Simulation summary

Crystal, Symmetry, Case, Functional, Result
Cu2CoSiS4, I-42m, at 300 K, r2SCAN meta-GGA, cubic force at classical thermal amplitudes (% of harmonic) 19; four-phonon scattering as a percentage of all scattering of heat-carrying phonons 14; off-diagonal contribution to lattice thermal conductivity in percent 1
hexagonal La3MnInS7, No. 173, calculated at 600 K, r2SCAN meta-GGA, cubic force at classical thermal amplitudes (% of harmonic) 27; four-phonon scattering as a percentage of all scattering of heat-carrying phonons 10; off-diagonal contribution to lattice thermal conductivity in percent 34
Ca5MnO6, C2/m, at 300 K, r2SCAN+U, cubic force at classical thermal amplitudes (% of harmonic) 14; four-phonon scattering as a percentage of all scattering of heat-carrying phonons 19
monoclinic GdCu2O4, No. 15, calculated at 600 K, r2SCAN meta-GGA, cubic force at classical thermal amplitudes (% of harmonic) 24; four-phonon scattering as a percentage of all scattering of heat-carrying phonons 6; off-diagonal contribution to lattice thermal conductivity in percent 6
rhombohedral DyAl3(BO3)4, No. 155, calculated at 600 K, r2SCAN meta-GGA, cubic force at classical thermal amplitudes (% of harmonic) 16; four-phonon scattering as a percentage of all scattering of heat-carrying phonons 11; off-diagonal contribution to lattice thermal conductivity in percent 21
orthorhombic BaZnOS, No. 63, calculated at 600 K, r2SCAN meta-GGA, cubic force at classical thermal amplitudes (% of harmonic) 29; four-phonon scattering as a percentage of all scattering of heat-carrying phonons 17; off-diagonal contribution to lattice thermal conductivity in percent 14
cubic Am2Ge2O7, No. 227, calculated at 300 K, r2SCAN meta-GGA, cubic force at classical thermal amplitudes (% of harmonic) 13; four-phonon scattering as a percentage of all scattering of heat-carrying phonons 4; off-diagonal contribution to lattice thermal conductivity in percent 7
monoclinic IrBiP, No. 14, calculated at 300 K, r2SCAN meta-GGA, cubic force at classical thermal amplitudes (% of harmonic) 13; four-phonon scattering as a percentage of all scattering of heat-carrying phonons 4; off-diagonal contribution to lattice thermal conductivity in percent 0.00
monoclinic Li2Sn(OH)6·2H2O, No. 14, calculated at 300 K, r2SCAN+rVV10, cubic force at classical thermal amplitudes (% of harmonic) 21
ErNbO4, C2/c, at 300 K, r2SCAN meta-GGA, cubic force at classical thermal amplitudes (% of harmonic) 14; four-phonon scattering as a percentage of all scattering of heat-carrying phonons 7; off-diagonal contribution to lattice thermal conductivity in percent 8
C2HN3, Cmc21, at 300 K, r2SCAN meta-GGA, cubic force at classical thermal amplitudes (% of harmonic) 8; off-diagonal contribution to lattice thermal conductivity in percent 0.00
monoclinic Sr3CaSn4O12, No. 6, calculated at 600 K, r2SCAN meta-GGA, cubic force at classical thermal amplitudes (% of harmonic) 21; four-phonon scattering as a percentage of all scattering of heat-carrying phonons 17; off-diagonal contribution to lattice thermal conductivity in percent 30